According to DSH, Sc2Si4O11 (P-1) (uniaxial strain ε = +1.6% along [100]) has a theoretical E_gap of 8.44 eV. According to r²SCAN with HSE06 band edges, a niobium substitutional on molybdenum in powellite (MoCaO4) (remark: further charges may be stable) has a FWHM at room temperature of the luminescence from electron capture by a centre of charge 0 of 0.68 eV. According to DFT (r2SCAN), Ca2Pt2Al3 (C2/m) has a Vzz at the Ca nucleus of -3.99 ×10²¹ V/m², a η of the EFG at Ca of 0.44, a Ca NQCC (absolute value) of 3.94 MHz and a highest-frequency Ca NQR line of 0.827 MHz. According to DFT (r2SCAN), GaZn2PtY (Imm2) has a 4s orbital population per Ga atom (occupied states) of 1.4, a band center ε_4s − EF of occupied Ga states of -6.73 eV, a 4p orbital population per Ga atom (occupied states) of 2.9 and a band center ε_4p − EF of occupied Ga states of -3.38 eV. According to DFT (r2SCAN), SnScO2F (P4mm) has a VB1–VB2 splitting of 2.36 eV. At the r²SCAN+rVV10 level, In2Ir2Ac (P4/nmm) shows a net spin moment of 0.00 μ_B/atom. According to DFT (r2SCAN), Ba2YbBiO6 (R-3) has a mn* parallel to the (001) plane of 13 m_e and an electron effective mass along c of 7.2 m_e. According to DFT (r2SCAN), a-FeAlCoB (atomic ratio Fe:Al:Co:B = 45:20:20:15) (remark: a learned potential made the glass) has a ρ of 6.54 g/cm³. At the DFT (r2SCAN) level, Re5Er12C15 (P-62m) (remark: 4f levels left out) shows a N(EF) with SOC of 0.22 per eV per atom. According to r²SCAN+SOC, holes in the valence band of ZnNa2Ge2S6 (Cc) has a peak relaxation-time-normalized power factor at room temperature of 4.3 ×10¹⁰ W/(m K² s), a peak relaxation-time-normalized power factor at 600 K of 8.1 ×10¹⁰ W/(m K² s) and a peak relaxation-time-normalized power factor at 900 K of 9.3 ×10¹⁰ W/(m K² s). According to r²SCAN+U, V2CrRb3O8 (P-3m1) has a minimum vanadium–oxygen bond distance d_min of 1.66 Å, a minimum chromium–oxygen bond distance d_min of 2.00 Å and a minimum rubidium–oxygen bond distance d_min of 2.74 Å. At the vdW-DF2 level, mullite-type Ga4Bi2O9 shows an aggregate shear modulus of 46.9 GPa, an isotropic Young's modulus of 118 GPa, a ν_iso of 0.259, an elastic stiffness coefficient c11 of 116 GPa, an elastic stiffness coefficient c12 of 59.6 GPa and an elastic stiffness coefficient c13 of 45.4 GPa. At the DFT-PBEsol level, PtV3N (Pmmm) shows an E_f of -0.84 eV/atom. According to r²SCAN+rVV10, Ti2ErNaO6 (Pmn21) has a static εr of 75.9. According to r²SCAN+U, TiGa2CoO6 (R3) (T/K = 600) has a median MFP of heat-carrying phonons of 16 nm, a median group velocity of heat-carrying phonons of 3.8 km s⁻¹ and a median lifetime of the phonons responsible for heat conduction of 3.6 ps. At the DFT (r2SCAN) level, PdPtAuB (R3m) shows a 2p orbital population per B atom (occupied states) of 2.4 and a band center ε_2p − EF of occupied B states of -5.35 eV. At the DFT-PBEsol level, the (310) surface of A15 Mo3Al (Pm-3n) shows a WF of 4.41 eV. At the DFT (r2SCAN) level, orthorhombic perovskite RhPrO3 (T/K = 300) shows a third- to second-order force ratio F3/F2 in percent at classical thermal displacements of 16, a percentage contribution of four-phonon processes to the scattering of heat-carrying phonons of 7 and a wave-like tunneling share of κL in percent of 5. According to DFT-PBEsol, BiKSTe (Cm) has an electron effective mass of 0.43 m_e. According to r²SCAN+rVV10, Mn3LiNaRbP3 (P4mm) has an E_f of -0.70 eV/atom. At the DFT (r2SCAN) level, W2NiCu (P-1) (remark: the magnetic order is undecided) shows a net spin moment of 0.00 μ_B/atom. According to HSE12, Au2Pd3Hf (Cmmm) has a DOS near EF (about ±0.2 eV) of 0.246 states/eV per atom. At the DFT (r2SCAN) level, Y4ZnGa3 (Imm2) shows an atomic volume of 23.8 Å3/atom. According to DFT-PBEsol, Rh2TaMg (P4/mmm) has a Debye characteristic temperature from elastic data of 255.5 K. At the r²SCAN+rVV10 level, non-crystalline Bi17.9Al15.6Te5.4O61.1 (remark: a learned potential made the glass) shows a harmonic phonon specific heat at 100 K of 0.152 J/(g K), a harmonic phonon specific heat at 150 K of 0.212 J/(g K), a harmonic phonon specific heat at 200 K of 0.260 J/(g K), a harmonic phonon specific heat at 250 K of 0.296 J/(g K), a harmonic phonon specific heat at room temperature of 0.323 J/(g K) and a harmonic phonon specific heat at 400 K of 0.359 J/(g K). At the hybrid DFT (HSE06) level, PtFeBiO6 (P-31c) shows a magnitude of the largest Fe magnetic moment within atomic spheres of 3.97 μB. According to DFT (r2SCAN), primitive tetragonal Rh4YB4 has a nearest-neighbour B–B distance of 1.81 Å, a minimum rhodium–boron bond distance d_min of 2.19 Å and a minimum yttrium–rhodium bond distance d_min of 2.94 Å. At the hybrid DFT (HSE06) level, a fluorine substitutional on oxygen in BaZn2P2O8 (P21/c) (4e (0.44, 0.65, 0.62)) shows a (+/−) charge transition level above the VBM of 4.16 eV and a (+/−) charge transition level below the CBM of 1.95 eV. At the r²SCANh level, AuCsI4O12 (P-1) shows an E_f of -0.41 eV/atom. According to r²SCAN+rVV10, RbTl2IrBr6 (Pmmn) has an E_above_hull of 67 meV/atom, an atomisation energy per atom of 3.08 eV/atom, a mass density of 5.33 g/cm³ and a formation energy with SOC of -0.839 eV/atom. At the HSE06+SOC level, holes in the valence band of LiCs2PO4 (Cmc21) (remark: The holes are so heavy that they may hop rather than move in bands, which the calculation assumes) shows a S (900 K, doping 1e+18 cm⁻³) of 855 μV/K, a S (900 K, doping 1e+19 cm⁻³) of 657 μV/K, a S (900 K, doping 1e+20 cm⁻³) of 459 μV/K and a S (900 K, doping 1e+21 cm⁻³) of 261 μV/K. According to r²SCAN+rVV10, C12H8CdN10S2 (Aea2) has a rigidity modulus of 7.7 GPa, an elastic modulus of 19.8 GPa, a Poisson ratio (ν) of 0.28, a mass density of 1.92 g/cm³, a hydrostatic bulk modulus of 13.8 GPa and a universal anisotropy factor AU of 0.62.